First-principles data

| Crystal | Symmetry | Functional | Result |
|---|---|---|---|
| tetragonal Ir2 Si2 Tb1 | I4/mmm, no. 139 | r²SCAN | superconducting gap parameter Δ without local 4f moments 0.018 meV; London penetration depth λ$_L$ without 4f magnetic moments 51 nm; superconducting coherence length without 4f magnetic moments 4800 nm; electronic heat capacity coefficient renormalised by electron-phonon coupling 6.4 mJ/(K² mol of formula units); DOS at E$_F$ summed over both spin channels 0.40 per eV per atom; plasma energy ħω_p 4.5 eV |
| RbBeScTe3 | Cmcm | r2SCAN+rVV10 | electron m* (∥ a) 0.28 m_e; electron effective mass along [001] 1.6 m_e; conduction-band effective mass along b 3.8 m_e |